First-principles data

C1 Ga1 Nb1 Zr1 in P6̄m2 was studied in PBEsol, where its volume of the conventional unit cell (8 atoms) equals 121.8 Å³ and its volume per atom equals 15.22 Å³.
Within r2SCAN, Dy6 H1 in P3̄1m is found to have a unit-cell volume of 191.3 Å³ and a number of atoms in the cell of 7.
Ba1 O3 Sn1 in Cmcm was studied in PBEsol, where its cell volume V equals 287.8 Å³, its number of atoms in the cell equals 20 and its volume per atom equals 14.39 Å³.
Within optB86b-vdW, 2H-TaS2 in P63/mmc is found to have a unit-cell volume of 114.8 Å³, a number of formula units Z of 2 and a volume per atom of 19.13 Å³.
Ge2 Hf3 Ni1 in Pnma was studied in PBEsol, where its unit cell volume (24 atoms) equals 415.2 Å³ and its volume per atom equals 17.30 Å³.
K2BaCdBiSb in I212121 was studied in HSE06, where its unit cell volume (24 atoms) equals 978.3 Å³.
Hg2 Mg5 S6 Se1 in Imm2 was studied in PET-OMat-S (machine-learned potential), where its cell volume (28 atoms) equals 690.8 Å³.
Mg3 S1 Se2 in Cmc2₁ was studied in LDA, where its unit cell volume equals 591.6 Å³, its number of formula units Z equals 4 and its volume per atom equals 24.65 Å³.
antiperovskite La₃PbC was studied in r2SCAN, where its unit cell volume (Z = 1) equals 143.7 Å³.
Within r2SCAN+rVV10, CuMgAlTe3 in P222 is found to have a volume of the unit cell of 1392 Å³ and a number of formula units Z of 8.
Within PBEsol+U, O6 Pb2 Sn1 Ti1 in P4/mmm is found to have a unit cell volume (Z = 1) of 128.9 Å³.
Fe2 Ni7 in P3̄1m was studied in PBEsol, where its cell volume V equals 95.06 Å³, its number of formula units Z equals 1 and its volume per atom equals 10.56 Å³.
Within PET-OMAD-S (machine-learned potential), Au2 In3 Sn1 in R3m is found to have a cell volume (hexagonal axes) of 425.4 Å³, a number of atoms in the cell of 18 and a volume per atom of 23.63 Å³.
Within r2SCAN+SOC, C1 Hf4 N1 Si2 in P3̄m1 is found to have a unit cell volume (8 atoms) of 120.6 Å³.
Within PET-OMat-S (machine-learned potential), Hg1 Pb1 Sr1 in P6₃mc is found to have a unit cell volume of 189.6 Å³, a number of atoms in the cell of 6 and a volume per atom of 31.61 Å³.
B12 Th1 in Fm3̄m was studied in r2SCAN+rVV10, where its volume of the unit cell equals 437.9 Å³, its number of formula units Z equals 4 and its volume per atom equals 8.421 Å³.
Within r2SCAN, As2 Cr1 in C2/m is found to have a cell volume V of 181.2 Å³ and a number of atoms in the cell of 12.
Fe1 Hf1 Mn1 Si2 Zr1 in Pmc2₁ was studied in r2SCAN, where its unit cell volume equals 185.5 Å³ and its number of formula units Z equals 2.
Within r2SCAN+rVV10, 2H-SnS₂ in P3̄m1 is found to have a unit cell volume of 69.10 Å³, a number of formula units Z of 1 and a volume per atom of 23.03 Å³.
Within optB88-vdW, F6 Lu1 Y1 in Fm3̄m is found to have a unit cell volume of 647.5 Å³, a number of formula units Z of 4 and a volume per atom of 20.23 Å³.
Within LDA, Al3 In1 N4 in P3m1 is found to have a unit-cell volume of 91.01 Å³, a number of formula units Z of 1 and a volume per atom of 11.38 Å³.
rock-salt NaI was studied in PET-OMAD-S+D3(BJ) (machine-learned potential), where its cell volume V equals 244.2 Å³, its number of formula units Z equals 4 and its volume per atom equals 30.52 Å³.
Within HSE06+D3, Bi4 S1 Se5 in Cm is found to have a cell volume of 574.5 Å³ and a number of atoms in the cell of 20.
Within r2SCAN, Mg2 N3 Ta1 in C2/m is found to have a unit-cell volume of 249.4 Å³ and a number of formula units Z of 4.
Within GFN1-xTB (tight binding), In4SbAs2P in P-42m is found to have a unit cell volume (8 atoms) of 233.2 Å³ and a volume per atom of 29.15 Å³.
Cd2 Mg1 S4 Zn1 in P3m1 was studied in PET-MAD-S 1.6 (machine-learned potential), where its conventional cell volume equals 185.6 Å³ and its number of formula units Z equals 1.
Within PBE, Al1 Ga1 N3 Y1 in Cc is found to have a volume of the conventional unit cell of 314.1 Å³, a number of atoms in the cell of 24 and a volume per atom of 13.09 Å³.
O3 Pb2 in P2₁/c was studied in r2SCAN, where its unit cell volume (Z = 4) equals 312.6 Å³.
Ga1 Nb1 O4 in F4̄3m was studied in PBEsol, where its volume of the conventional unit cell equals 599.2 Å³ and its number of formula units Z equals 4.
Ga1 N2 Sc1 in R3̄m was studied in PBE, where its unit cell volume (hexagonal axes) equals 128.7 Å³, its number of atoms in the cell equals 12 and its volume per atom equals 10.73 Å³.
Within r2SCAN, AgNiTe in F-43m is found to have a unit cell volume (12 atoms) of 227.3 Å³ and a volume per atom of 18.94 Å³.
Rb2TeBrCl5 in Cm was studied in PBEsol, where its unit cell volume equals 553.3 Å³ and its number of formula units Z equals 2.